* Sr2CrF8 (C2/m): r²SCAN+U electron effective mass m* 17.00 m₀
* URh₂Si₂ (P4/nmm, No. 129): PET-OMat-S (machine-learned potential) enthalpy of formation -0.78 eV per atom